First-principles data

- 2H-GaAs: LDA unit-cell volume (4 atoms) 87.87 Å³
- In7AlSb8 (space group Pmm2): r2SCAN (remark: doubtful: the cell's symmetry or starting geometry may have kept it from a lower structure) unit-cell volume 440.4 Å³, number of formula units Z 1
- Mg2SiO4 (space group Fd-3m): LDA unit-cell volume 510.7 Å³, number of formula units Z 8
- Bi2S3 (space group R-3m): r2SCAN+D4 unit-cell volume (hexagonal axes) 395.7 Å³, number of formula units Z 3
- Ca2SCl2 (space group P-3m1): r2SCAN+D3(BJ) unit-cell volume (5 atoms) 126.9 Å³
- LaLiCu2Ni2 (space group P-3m1): r2SCAN unit-cell volume (6 atoms) 94.11 Å³, volume per atom 15.68 Å³
- La6NiCu2Ge3 (space group P2_1/m): r2SCAN unit-cell volume (Z = 2) 625.4 Å³
- CrCd3 (space group Pm-3m): MACE-MPA-0 (machine-learned potential) (remark: not the ground state) unit-cell volume 81.58 Å³, number of atoms in the cell 4, volume per atom 20.39 Å³